Sc5S2(311) surface (space group C2/c) | r2SCAN+rVV10 | work function 3.24 eV
Rb3In2As2(001) surface (space group Immm) | r2SCAN+rVV10 | work function 1.54 eV
MgZr6N(12-1) surface (space group P-1), Zr-terminated, with MgZr4N beneath | r2SCAN | work function 3.90 eV
long-period superstructure epsilon-Cu3Sn(130) surface | r2SCAN | work function 4.52 eV
1H-CaAlSi(0001) surface, AlSi-terminated, with Ca beneath | r2SCAN | work function 4.56 eV
MnFeB3(131) surface (space group Cmcm) | r2SCAN | work function 4.73 eV
rutile VO2 (space group P42/mnm), (101) surface, ending in O over V | r2SCAN | work function 5.17 eV; vs lab value: VO2 (P21/c): work function 4.81 eV
Co5Ir(310) surface (space group C2/m), Co5Ir-terminated, with Co5Ir beneath | r2SCAN | work function 4.99 eV
Na3Li4SrAg2Mg2Te8(001) surface (space group C2) | r2SCAN | work function 4.77 eV
Ca6La6NiGe11(001) surface (space group P21/m) | r2SCAN | work function 2.26 eV
PrFeGe3(001) surface (space group I4mm), Ge-terminated, with Pr beneath | r2SCAN | work function 4.37 eV
Sn5Se6(010) surface (space group C2/m), 6.1 Å film | PBEsol | work function 4.66 eV
Sc2Rh4ZnSn(10-10) surface (space group R-3m), 6.4 Å film | vdW-DF | work function 3.57 eV
Hg2Ge2As3P(110) surface (space group C2), Hg-terminated, with As beneath | r2SCAN+rVV10 | work function 3.49 eV
Mo4FeB3(001) surface (space group I4/mcm) | r2SCAN | work function 4.73 eV
KV4O10(011) surface (space group Cmcm), V-terminated, with 2 O, O, 3 O, 2 V, KO, O, V, O, O, O, O, V, O, KO, 2 V, 3 O, O, 2 O, V, V, 2 O, O and 3 O beneath | r2SCAN | work function 6.21 eV